SiC3 in P-4m2, no. 115 by MEAM (force field) → unit cell volume (4 atoms) 27.86 Å³, volume per atom 6.966 Å³
Ge2Sb2Se5 in Cm, no. 8 by PBEsol → unit cell volume (18 atoms) 452.8 Å³, volume per atom 25.16 Å³